Simulation summary

* GeInGaTe4, two-dimensional structure, lattice fixed to that of GeBiGaTe4: DFT-LDA (remark: doubtful) E_vac − EF 5.39 eV
* norsethite BaMg(CO3)2 (R-3c), substitutional Al on the Mg site, optimal growth conditions for forming the defect: r2SCAN with HSE06 band edges (remark: further charges may be stable) formation energy ΔEf with the Fermi level at the center of the bandgap 0.60 eV